Computed values

- U2Th2N7 in Fd-3m: r²SCAN occupation n_5f per U atom 2.7, mean energy of the filled uranium 5f states measured from the Fermi level -1.49 eV, occupation n_2p per N atom 3.7, mean energy of the filled nitrogen 2p states measured from the Fermi level -2.05 eV
- BaCsCO3F in P-6m2: EV93 mean electronic dielectric constant ε∞ 2.449, long-wavelength refractive index n∞ averaged over polarisation directions 1.565, birefringence (ne − no) -0.105
- YLu3O8 in Cm: r²SCAN lowest Γ-point phonon frequency excluding acoustic modes (imaginary reported as negative) 99.83 1/cm
- CsCuF3 in I4/mcm, neutral H interstitial, 30-atom cell, from the pure elements: LDA (remark: doubtful: it includes the strain energy of another functional's geometry) ΔEf -0.75 eV
- spinel Rh2CoS4: r²SCAN AFM ordering temperature (TN) 262 K, mean-field ordering temperature 333 K, Weiss temperature θW -265 K, magnon bandwidth 66 meV, largest spin-wave velocity 31 km/s [measured: Néel temperature = 400 K (spinel), Curie-Weiss temperature = -400 K (spinel, Curie-Weiss range 450-800 K)]
- a-(Ti0.78Hf0.22)O2: r2SCAN+rVV10 (remark: a learned potential made the glass) Cahill-Pohl minimum thermal conductivity at room temperature 1.1 W/(m·K), high-temperature limit of the Cahill-Pohl minimum thermal conductivity 1.3 W/(m·K), P-wave velocity VP 5.88 km/s, transverse sound velocity 3.05 km/s
- Mo5Hf in Cmmm: PBEsol (remark: without LO-TO splitting) maximum zone-center phonon frequency (no LO-TO splitting) 265 1/cm
- Al3Ga5TeSe7 in P3m1, -1.5% (0001) biaxial strain: rVV10 strain energy 3.865 meV/atom, direction-averaged in-plane stress σip (positive for tension) -1.606 GPa
- La2CaTe4 in P2/m: r2SCAN+rVV10 constant-volume specific heat capacity at 298 K 0.206 J/(g K)
- CuZrHfSi4(001) slab in Cmcm, 3.7 Å thin film: r²SCAN calculated VBM–CBM gap 0.00 eV
- Co3PdPt4 in Cmmm: r2SCAN + SOC net spin magnetization 0.87 T
- RuNi4Mo in Cmcm: r²SCAN ⟨q_Bader⟩(Mo) 0.83 e, ⟨q_Bader⟩(Ni) -0.16 e, ⟨q_Bader⟩(Ru) -0.21 e